Calculated properties

DFT-r2SCAN gives Mn$_{2}$FeGa [No. 123] an elastic tensor component C$_{11}$ of 155 GPa, an elastic tensor component C$_{12}$ of 69.7 GPa, an elastic tensor component C$_{13}$ of 81.3 GPa, an elastic tensor component C$_{33}$ of 116 GPa, an elastic tensor component C$_{44}$ of 109 GPa and an elastic tensor component C$_{66}$ of 76.1 GPa.
DFT-r2SCAN predicts that orthoenstatite-type MgGeO$_{3}$ has an elastic tensor component C$_{44}$ of 70.8 GPa, an elastic tensor component C$_{55}$ of 70.0 GPa and an elastic tensor component C$_{66}$ of 60.8 GPa.